NbFe6Ge6 (P6/mmm)
functional: DFT (r2SCAN)
rms displacement of Nb along c at 298 K: 0.064 angstrom
rms displacement of Nb perpendicular to c at 298 K: 0.069 angstrom
rms displacement of Fe along c at 298 K: 0.064 angstrom
rms displacement of Fe perpendicular to c at 298 K: 0.064 angstrom
rms displacement of Ge along c at 298 K: 0.063 angstrom
rms displacement of Ge perpendicular to c at 298 K: 0.076 angstrom

Sc8SbAs3Te4 (R-3m)
functional: DFT (r2SCAN)
compression modulus: 75 GPa

In6Ga3Sn (R32)
functional: DFT (r2SCAN)
spectral reflectance R(λ) at 450 nm: 86 %
spectral reflectance R(λ) at 550 nm: 83 %
spectral reflectance R(λ) at 633 nm: 84 %
spectral reflectance R(λ) at 650 nm: 84 %

luzonite-type Ga3AlAs4, Al 2p3/2 core-level photoemission
functional: hybrid DFT (HSE06)
binding energy EB (E_VBM = 0): 72.82 eV

C2 Ga1 Se1 Ti4 (P-6m2), (11-20)-oriented surface, 7.8 Å slab
functional: DFT-PBEsol
DOS within ~0.2 eV of EF: 0.671 states/eV per atom

tetragonal PtS
functional: DFT-PBEsol
remark: without LO-TO splitting
highest Γ-point phonon frequency: 478 1/cm

Si3 Te4 (C2/m)
functional: SevenNet-l3i5 (machine-learned potential)
elastic Debye temperature θD: 190.6 K

ZnAu2(CN)8·8H2O (P-1)
functional: hybrid DFT (HSE06)
calculated smallest direct band-gap energy Eg,dir: 5.56 eV
calculated Eg (with SOC): 5.56 eV
calculated spin-orbit-corrected direct band-gap energy: 5.57 eV